DFT results

* NiSc2S (Cmcm): r²SCAN cell volume per atom 17 A^3/atom
* NiZnSr3O6 (R-3c): r²SCAN+U EFG Vzz (O) 10.5 ×10²¹ V/m², asymmetry parameter of the electric field gradient at O 0.41, absolute value of eQV_zz/h at the oxygen nucleus 6.50 MHz, highest nuclear quadrupole resonance frequency of oxygen 1.89 MHz
* CuIrRhGe (F-43m): r²SCAN imaginary part of the interband dielectric function at 0.5 eV 13, imaginary part of the interband dielectric function at 0.75 eV 17, imaginary part of the interband dielectric function at 1 eV 24, imaginary part of the interband dielectric function at 1.25 eV 24, imaginary part of the interband dielectric function at 1.5 eV 25, imaginary part of the interband dielectric function at 2 eV 18
* CoBaP2O7 (P-1), (010) slab, CoO2-terminated, with O beneath, from the bulk band edges: HSE E_vac − E_VBM 7.1 eV
* Na4H2O2BrCl (Pm), uniaxial [010] strain of -3%, laterally clamped: TASK calculated electronic band gap 6.7 eV
* mercury indium selenide (HgIn2Se4) (Fd-3m): r²SCAN+rVV10 bulk modulus B 62 GPa
* C16H16BrNO2 (P-1): r²SCAN+rVV10 electron density-of-states effective mass 4.2 m0, conduction band effective density of states Nc at 300 K 2.1e+20 cm^-3, spacing of the two lowest CBs 0.08 eV, effective hole mass 15 m0, density of states effective mass of holes 7.5 m0, Nv at 300 K 5.2e+20 cm^-3
* Mg2CaAsN (P4/mmm): r²SCAN bulk modulus B 83 GPa
* Al3GaN2P2 (P3m1), biaxially strained by +3% in the (0001) plane: HSE calculated electronic band gap 0.4 eV
* CsTlCoI4 (P21/m): r²SCAN+U+rVV10 calculated electronic band gap 2.4 eV
* CaGaIrO6 (P-31c), at 600 K: r²SCAN median mean free path (MFP) of heat-conducting phonons 11 nm, median vg of heat-carrying phonons 2.6 km s⁻¹, τ_median of heat-conducting phonons 4.0 ps
* ZnLa2S4 (Pnma), 600 K: r²SCAN+rVV10 median mean free path (MFP) of heat-conducting phonons 24 nm, median vg of heat-carrying phonons 1.9 km s⁻¹, τ_median of heat-conducting phonons 9.7 ps
* CsTb7Ni4Cu12Si14As2 (P4/mmm): r²SCAN bulk modulus B 96 GPa
* CdLi2GeS4 (I-42m): r²SCAN magnetic moment per atom 0.0 μB/atom
* ordered KTe0.5Se1.5 (P21/c), (001) slab, 18.8 Å thin film: HSE calculated minimum direct band gap 2.694 eV
* In15SnO24 (C2): r²SCAN single-crystal elastic constant C11 251 GPa, single-crystal elastic constant C12 126 GPa, single-crystal elastic constant C13 126 GPa, single-crystal elastic constant C22 246 GPa, single-crystal elastic constant C23 126 GPa, single-crystal elastic constant C33 249 GPa
* Cr2CaSrO8 (I-4m2), hole carriers: HSE06 + SOC (remark: The holes are so heavy that they may hop rather than move in bands, which the calculation assumes) thermopower S with 1e+18 carriers/cm³ at 900 K 888 μV K⁻¹, thermopower S with 1e+19 carriers/cm³ at 900 K 690 μV K⁻¹, thermopower S with 1e+20 carriers/cm³ at 900 K 492 μV K⁻¹, thermopower S with 1e+21 carriers/cm³ at 900 K 294 μV K⁻¹
* Zr4Hf2Sc (R-3m), (11-20) slab, 4.8 Å thin film: HSE calculated electronic band gap 0.0 eV
* HfS2(0001) with a CrB(111) overlayer: r²SCAN+rVV10 with HSE06 band edges (remark: this method failed a lab check: a barrier's change between two metals on one substrate) ΦBn 0.24 eV, ΦBp 1.60 eV
* Cu2AgI2Br2 (P-42m), (2+2) SL: PET-MAD-S 1.6 (machine-learned potential) elastic stiffness c44 7.42 GPa, Poisson's ratio (Voigt–Reuss–Hill average) 0.360, speed of sound (longitudinal, polycrystalline) 2.388 km s⁻¹, isotropic aggregate VS 1.116 km s⁻¹, Debye temperature (elastic) 120.9 K
* a-Mo70N30: r²SCAN (remark: a learned potential made the glass; some cells are partly ordered; this method failed its lab check) total thermal conductivity λ at T = 600 K 9.68 W/(m K)
* NiFeTi2Sb2 (R3m): r²SCAN (remark: signs depend on the cell's orientation) bare electronic contribution to r33 1.94 pm/V, bare electronic contribution to r13 0.50 pm/V, bare electronic contribution to r22 0.41 pm/V, bare electronic contribution to r51 0.51 pm/V
* Mn21Nb2C6 (Fm-3m): r²SCAN calculated electronic band gap 0.0 eV
* Sc2Ba3O5Cl2 (I4/mmm): HSE06+D3 calculated electronic band gap 5.2 eV